Computed values

Ge3 Ir4 Mg1 Y2 (space group P-4m2) / DFT-r2SCAN / ε2 at 3 eV excluding the intraband (Drude) term: 13 / ε2 at 5 eV excluding the intraband (Drude) term: 6.8
Al5 Hf1 Pd6 (space group Immm) / DFT-r2SCAN / G-modulus: 48.7 GPa / E: 133 GPa / Poisson ratio: 0.37 / ρ_calc: 8.81 g/cm³ / bulk modulus of elasticity: 168 GPa / universal anisotropy index (5G_V/GR + KV/KR − 6): 1.8
ordered Rb0.5Li0.5VO3 (space group C2/c) / r2SCAN shifted to the HSE06 gap / principal index of refraction at λ = 589 nm with vibration direction 15° from c: 1.84 / refractive index for 589 nm light polarised parallel to the b-axis: 1.91 / index of refraction at 35° to the a-axis for a wavelength of 589 nm: 1.96
Ba1 O2 Pt1 (space group Pnma) / DFT-r2SCAN / ρ_calc: 7.81 g/cm³ / cohesive energy of the solid: 5.16 eV atom⁻¹